DFT results

| crystal | symmetry | theory | result |
|---|---|---|---|
| TaCl4 | C2/m, no. 12 | r²SCANh | volume of the unit cell (20 atoms) 524.2 Å³ |
| MgHg4Se5 | I-4m2 | DFT (PBEsol) | volume of the unit cell 565.6 Å³; number of atoms in the cell 20; volume per atom 28.28 Å³ |
| AlGa11 | Cm | r²SCAN+SOC | volume of the unit cell 522.6 Å³; number of atoms in the cell 24 |
| C2H8AsNO3 | P21, no. 4 | r²SCAN+rVV10 | volume of the unit cell 531.0 Å³; number of formula units Z 4 |
| Ba4GeAs4 | P-43n | HSE06 hybrid DFT | volume of the unit cell 2439 Å³; number of atoms in the cell 72 |
| KSbS2 | C2/c, no. 15 | HSEsol | volume of the unit cell 457.6 Å³; number of atoms in the cell 16; volume per atom 28.60 Å³ |
| Sr2OPo | P4/nmm | PET-MAD-S 1.6 (machine-learned potential) | volume of the unit cell (8 atoms) 222.7 Å³; volume per atom 27.84 Å³ |
| orthorhombic Mo3Gd2O12 | - | r²SCAN+U | volume of the unit cell 1165 Å³; number of atoms in the cell 68; volume per atom 17.13 Å³ |
| L12 Mn3Ge | Pm-3m, no. 221 | DFT (PBEsol) | volume of the unit cell 46.37 Å³; number of atoms in the cell 4; volume per atom 11.59 Å³ |
| Al4Pt3Ni | Im-3m, no. 229 | DFT (PBEsol) | volume of the unit cell (16 atoms) 220.5 Å³; volume per atom 13.78 Å³ |
| ZnCdO2 | Pna21, no. 33 | r2SCAN meta-GGA | volume of the unit cell 221.5 Å³; number of formula units Z 4 |
| NiIrFe4Si2 | P-4m2, no. 115 | r2SCAN meta-GGA | volume of the unit cell (Z = 1) 93.50 Å³ |